{"compound": "orthorhombic Sc2Pt3Zn", "space_group": "Cmmm", "method": "r²SCAN", "net moment [μB/formula unit]": 0.00}
{"compound": "Rb2Ta15O32", "space_group": "R-3", "method": "r²SCAN", "net magnetic moment [μB/formula unit]": 1.00}
{"compound": "hexagonal CaCu4Au", "space_group": "P-6m2", "method": "r²SCAN", "total magnetic moment [μB per formula unit]": 0.00}
{"compound": "monoclinic Ta4Cr2Al3C3", "space_group": "C2/c", "method": "r²SCAN", "magnetic moment [μB/formula unit]": 0.00}
{"compound": "tetragonal CsRbMnHgF6", "space_group": "I-4m2", "method": "r²SCAN", "remark": "another spin order may be lower", "total magnetic moment [μB per formula unit]": 3.0}
{"compound": "Mg2InTaO6", "space_group": "R3", "method": "r²SCAN+rVV10", "magnetic moment [μB/formula unit]": 0.00}
{"compound": "trigonal Co2Ag", "space_group": "P-3m1", "method": "PBEsol+SOC", "remark": "another spin order may be lower", "magnetic moment [μB/formula unit]": 3.31}
{"compound": "tetragonal Cs4K3Fe2F11", "space_group": "I4/mmm", "method": "r²SCAN+U", "total spin moment [μB per formula unit]": 0.00}
{"compound": "Sc3InO6", "space_group": "Ia-3", "method": "r²SCAN", "magnetic moment [μB/formula unit]": 0.00}
{"compound": "monoclinic gadolinium pyrosilicate (Gd2Si2O7)", "space_group": "P21/c", "method": "r²SCAN", "remark": "other calculations of this phase find no net moment", "net magnetisation per formula unit [μ_B]": 14.00}
{"compound": "tetragonal GaAl8", "space_group": "I4/mmm", "method": "r²SCAN", "net moment [μB/formula unit]": 0.00}
{"compound": "YAg2ScF12", "space_group": "P-1", "method": "r²SCAN", "total magnetic moment per formula unit [μB]": 0.00}